DFT results

Crystal, Space group, Functional, Remark, Result
NbVWS8, Cm, rev-vdW-DF2, -, unit cell volume 594.5 Å³; number of formula units Z 2
AcCo2Si2, "Pnma, #62", r²SCAN, -, unit cell volume (Z = 4) 352.4 Å³
Ga6Ti5V, "Immm, #71", r²SCAN, -, unit cell volume (Z = 2) 365.3 Å³; volume per atom 15.22 Å³
lithium metathioborate, "R3m, #160", GGA-PBE, -, unit cell volume (hexagonal axes) 185.1 Å³; number of atoms in the cell 12
AgLi5Se4, "C2/m, #12", GGA-PBEsol, -, unit cell volume (Z = 2) 435.6 Å³
rhombohedral barium bismuthate, -, HSE, -, unit cell volume (hexagonal axes) 493.0 Å³; number of formula units Z 6; volume per atom 16.43 Å³
AlAs5Ga4, "Cm, #8", PET-OMat-S+D3(BJ) (machine-learned potential), -, unit cell volume 458.3 Å³; number of formula units Z 2; volume per atom 22.92 Å³
LuO4W, "P-1, #2", r2SCAN+U, -, unit cell volume 148.4 Å³; number of formula units Z 2
C2Ge3Sn, "Cm, #8", SevenNet-0 (machine-learned potential), doubtful: it relaxed to a cell whose proportions differ from the given one's by over 8%, unit cell volume 210.4 Å³; number of formula units Z 2
Sb2SeSn3, "P21/c, #14", r2SCAN+rVV10, -, unit cell volume 671.3 Å³; number of formula units Z 4; volume per atom 27.97 Å³
CuLaNiY, "Amm2, #38", GGA-PBEsol, -, unit cell volume 171.3 Å³; number of atoms in the cell 8
AlCa2FO9Si2Sn, "P1, #1", r²SCAN, -, unit cell volume (Z = 1) 184.8 Å³